Calculated properties

Fe1 Li3 O24 P8 in C2, #5 / r²SCAN+U / convex hull distance ΔE$_{hull}$: 71 meV/atom / D(E$_F$): 0.27 per eV per atom / band-structure Sommerfeld coefficient γ$_{band}$: 22.7 mJ/(mol K²) / crystallographic density D$_x$: 2.80 g/cc
Al1 Au3 Ca2 Zn4 in P$\bar{4}$m2, #115 / DFT-r2SCAN / convex hull distance ΔE$_{hull}$: 42 meV/atom / cohesive energy (E$_{coh}$): 2.89 eV/atom / D(E$_F$): 0.44 per eV per atom / band-structure Sommerfeld coefficient γ$_{band}$: 10.3 mJ/(mol K²) / crystallographic density D$_x$: 8.16 g/cc / ΔE$_f$ with SOC: -0.511 eV/atom
As1 Bi3 Te4 Y8 in R$\bar{3}$m, #166 / r²SCAN+rVV10 / convex hull distance ΔE$_{hull}$: 23 meV/atom / cohesive energy (E$_{coh}$): 4.92 eV/atom / D(E$_F$): 0.43 per eV per atom / band-structure Sommerfeld coefficient γ$_{band}$: 16.2 mJ/(mol K²) / crystallographic density D$_x$: 6.83 g/cc / ΔE$_f$ with SOC: -1.441 eV/atom
Mn5 Si1 in Cmmm, #65 / DFT-r2SCAN / convex hull distance ΔE$_{hull}$: 44 meV/atom / cohesive energy (E$_{coh}$): 3.61 eV/atom / D(E$_F$): 0.51 per eV per atom / band-structure Sommerfeld coefficient γ$_{band}$: 7.20 mJ/(mol K²) / crystallographic density D$_x$: 6.35 g/cc
Cs2PbF5 in Immm / DFT-r2SCAN / convex hull distance ΔE$_{hull}$: 71 meV/atom / cohesive energy (E$_{coh}$): 3.70 eV/atom / D(E$_F$): 0.14 per eV per atom / band-structure Sommerfeld coefficient γ$_{band}$: 2.64 mJ/(mol K²) / crystallographic density D$_x$: 4.82 g/cc / ΔE$_f$ with SOC: -2.585 eV/atom
Au2 In4 Pr1 in Pnma, #62 / DFT-r2SCAN (remark: 4f levels left out) / convex hull distance ΔE$_{hull}$: 7 meV/atom / D(E$_F$): 0.28 per eV per atom / band-structure Sommerfeld coefficient γ$_{band}$: 4.62 mJ/(mol K²) / crystallographic density D$_x$: 10.16 g/cc / ΔE$_f$ with SOC: -0.535 eV/atom
Ca2 Ge1 Ni3 Sn1 in Pmma, #51 / DFT-r2SCAN / convex hull distance ΔE$_{hull}$: 26 meV/atom / cohesive energy (E$_{coh}$): 4.07 eV/atom / D(E$_F$): 0.53 per eV per atom / band-structure Sommerfeld coefficient γ$_{band}$: 8.75 mJ/(mol K²) / crystallographic density D$_x$: 5.55 g/cc / ΔE$_f$ with SOC: -0.457 eV/atom
Ti2PdZn3 in Cmmm / DFT-r2SCAN / convex hull distance ΔE$_{hull}$: 65 meV/atom / cohesive energy (E$_{coh}$): 3.32 eV/atom / D(E$_F$): 0.42 per eV per atom / band-structure Sommerfeld coefficient γ$_{band}$: 5.94 mJ/(mol K²) / crystallographic density D$_x$: 7.40 g/cc
P2 S1 Sc4 Se1 in I$\bar{4}$m2, #119 / DFT-r2SCAN / convex hull distance ΔE$_{hull}$: 21 meV/atom / cohesive energy (E$_{coh}$): 5.44 eV/atom / D(E$_F$): 0.37 per eV per atom / band-structure Sommerfeld coefficient γ$_{band}$: 6.96 mJ/(mol K²) / crystallographic density D$_x$: 3.87 g/cc
Fe1 La1 in R$\bar{3}$m, #166 / r²SCAN+rVV10 / convex hull distance ΔE$_{hull}$: 224 meV/atom / cohesive energy (E$_{coh}$): 4.35 eV/atom / D(E$_F$): 0.89 per eV per atom / band-structure Sommerfeld coefficient γ$_{band}$: 4.18 mJ/(mol K²) / crystallographic density D$_x$: 6.64 g/cc
Ag1 Au1 Ca1 Zn2 in Imm2, #44 / DFT-r2SCAN / convex hull distance ΔE$_{hull}$: 66 meV/atom / cohesive energy (E$_{coh}$): 2.63 eV/atom / D(E$_F$): 0.35 per eV per atom / band-structure Sommerfeld coefficient γ$_{band}$: 4.15 mJ/(mol K²) / crystallographic density D$_x$: 7.93 g/cc / ΔE$_f$ with SOC: -0.369 eV/atom
Mn1 Ni1 Si1 in Pnma, #62 / DFT-r2SCAN / convex hull distance ΔE$_{hull}$: 0.0 meV/atom / cohesive energy (E$_{coh}$): 4.71 eV/atom / D(E$_F$): 0.24 per eV per atom / band-structure Sommerfeld coefficient γ$_{band}$: 1.71 mJ/(mol K²) / crystallographic density D$_x$: 6.55 g/cc